We ran HSE on silver thiophosphate [P-43m, cubic] (remark: doubtful: it includes the strain energy of another functional's geometry) and found that its formation energy is -0.2 eV/atom.